Computed values

Q: What does phonons alone in r2SCAN, at 300 K give for Th3La5Sb8 [R-3m, #166]?
A: The mean free path of electrons at 300 K in r2SCAN is 11.3 nm.

Q: What does r2SCAN give for Ga2Mn5Si [I4/mmm, #139]?
A: The mean Bader charge (Mn) is 0.23 e, the mean Bader charge (Ga) is -0.24 e and the mean Bader charge (Si) is -0.65 e.

Q: What does r2SCAN give for Sn2AuAg [P4/mmm, #123] (remark: without LO-TO splitting)?
A: The highest zone-center phonon frequency is 104 cm⁻¹.

Task: estimate the PBEsol result for GaMnSc2C [C2/m, #12].
Answer: volume 15 Å³ per atom

Task: estimate the r2SCAN result for CrMnCoGa [F-43m].
Answer: shear modulus 73.7 GPa, Young's modulus 185 GPa, Poisson ratio 0.25, density 7.61 g/cm³, hydrostatic bulk modulus 124 GPa and universal anisotropy index 2.0

Task: estimate the r2SCAN+rVV10 result for a chemically disordered alloy of Al0.111In0.889Sb [F-43m, #216].
Answer: volume 34 Å³ per atom

Q: What does r2SCAN give for CuPd2Ca2 [Immm, #71]?
A: The mean Bader basin volume (Ca) is 14.3 Å³, the mean Bader basin volume (Pd) is 26.8 Å³ and the mean Bader basin volume (Cu) is 20.5 Å³.

Q: What does r2SCAN give for perovskite ZnNaF3?
A: The mean Bader charge (Na) is 0.91 e, the mean Bader charge (Zn) is 1.51 e and the mean Bader charge (F) is -0.81 e.

Q: What does r2SCAN give for the (001) PtCaP surface [Pmc21, #26] (half a layer of Ca termination above Ca and P and, on the other side, half a layer of Ca termination above Pt)?
A: The mean surface energy is 1.40 J/m² and the mean tensile surface stress averaged over directions is 0.7 N/m.

Q: What does r2SCAN give for AlLaO3 [Cmcm, #63]?
A: The electrons per atom (filled shells, O 2p) is 5.0 and the band centre from the valence band top (filled shells, O 2p) is -1.51 eV.

Q: What does r2SCAN give for Hf7CaO15 [P-1, #2]?
A: The mean Bader basin volume (Ca) is 11.2 Å³, the mean Bader basin volume (Hf) is 10.0 Å³ and the mean Bader basin volume (O) is 12.7 Å³.

Q: What does r2SCAN give for CrUSe3 [Pnma]?
A: The mean on site force constant (Cr) is 108 N/m, the mean on site force constant (U) is 107 N/m and the mean on site force constant (Se) is 96 N/m.

Q: What does r2SCAN+U give for ZrFeF6 [Immm, #71]?
A: The net magnetic moment is 0.0 μB per atom.

Task: estimate the r2SCAN+rVV10 result for C13H13BrO3S [P-1, #2].
Answer: quadrupole coupling size (Br) 549 MHz and highest NQR line (Br) 275 MHz

Q: What does r2SCAN give for the (100) Sc4SiSe3 surface [I4/mmm, #139] (Sc4SiSe3 termination above Sc4SiSe3)?
A: The work function is 3.3 eV.

Q: What does r2SCAN give for Ga3Ni20B6 [Fm-3m, #225]?
A: The bulk modulus is 238 GPa.

Task: estimate the r2SCAN result for AuNiBa2N [P4/mmm, #123].
Answer: volume 24 Å³ per atom

Q: What does r2SCAN give for PbO2H2 [Cm, #8]?
A: The electron density of states mass is 0.77 m_e, the effective density of conduction states at 300 K is 1.7e+19 per cm³, the distance to the next conduction band is 1.39 eV, the hole mass is 3.2 m_e, the hole density of states mass is 6.7 m_e and the effective density of valence states at 300 K is 4.3e+20 per cm³.

Task: estimate the r2SCAN result for RuZnSr2O6 [C2/m, #12].
Answer: net magnetic moment 0.2 μB per atom

Task: estimate the r2SCAN+U+rVV10 shifted to the HSE06 gap result for FeLiCs2Br6 [Fm-3m, #225].
Answer: refractive index at long wavelengths 2.00, electronic permittivity 3.98, refractive index at 589 nm 2.18, onset of direct absorption at 1 per μm 2.52 eV, theoretical onset above band gap 0.21 eV and onset of direct absorption at 10 per μm 2.77 eV

Q: What does HSE06 give for V_O-mediated F_O diffusion in zircon-type ZrSiO4 (q = +3) (remark: The r2SCAN search in 324 sites also met a path whose top is at only about 2.3 eV)?
A: The migration barrier (in all three dimensions) is 3.16 eV and the top of the highest hop in which the guest moves is 3.16 eV.

Q: What does r2SCAN with spin–orbit coupling give for Rb2C6O4Br2·2H2O [P21/c, #14] (remark: The undoped crystal's own electrons and holes change the coefficient by 10 μV/K or more up to 10¹⁸ per cm³ at 900 K, and the second set's often at heavier doping and lower temperature too. Those values hang on the gap, and on giving electrons and holes the same relaxation time. r2SCAN usually makes a gap too narrow. HSE06 gives these bands a gap of 2.29 eV)?
A: The undoped Seebeck coefficient (900 K) is 382 μV/K.

Task: estimate the r2SCAN result for AlNi9Fe2 [P4/mmm, #123].
Answer: states at the Fermi level 0.49 per eV per atom

Task: estimate the r2SCAN+rVV10 result for Sn3Ba2S8 [C2/m, #12] (at 600 K).
Answer: median free path (heat carriers) 20 nm, median speed (heat carriers) 2.2 km/s and median lifetime (heat carriers) 8.5 ps

Task: estimate the r2SCAN+rVV10 result for Bi2Ag2O2SSe [P4mm, #99].
Answer: mean electron effective mass 0.23 electron masses

Q: What does r2SCAN+U give for the (100) GaMnBiO5 surface [Pbam, #55]?
A: The surface ionization energy is 5.8 eV.

Q: What does HSE06 give for W2NbTe2Se4 [P3m1, #156]?
A: The theoretical band gap is 0.0 eV.

Q: What does r2SCAN give for Ag4LaBa3 [Pm, #6]?
A: The field gradient Vzz (La) is 7.87 ×10²¹ V/m², the field gradient's asymmetry (La) is 0.24, the quadrupole coupling size (La) is 39.2 MHz and the highest NQR line (La) is 8.35 MHz.

Task: estimate the r2SCAN result for Ti2CBi [P63/mmc, #194].
Answer: absorption of a small sphere in water (400 to 700 nm) 16 μm²/μm³ and absorption of a small sphere in water (700 to 1350 nm) 5.4 μm²/μm³

Q: What does r2SCAN give for a V_Ba (q = 0) center in Cd4Ag4Ba3 [Immm, #71]?
A: The change of the net moment by a vacancy is 0.00 μB.

Q: What does r2SCAN give for Pt2La2Ca [P4/mbm, #127]?
A: The wavelength (dip in reflectance) is 440 nm and the reflectance (dip in reflectance) is 38 %.

Task: estimate the r2SCAN shifted to the HSE06 gap result for BaBi6O20As4 [P-1, #2].
Answer: refractive index at long wavelengths 2.06, electronic permittivity 4.25, refractive index at 589 nm 2.12, birefringence at long wavelengths 0.042, birefringence at 589 nm 0.047 and Abbe number 28